CsPbCO3F [P-6m2], Ge substituting for C, 1 in 6 / HSE06 (remark: doubtful: the cell's symmetry or starting geometry may have kept it from a lower structure) / average of the 3 shortest interatomic distances from the doping site 1.681 angstrom / atomic volume change ΔΩ/Ω0 3.617 %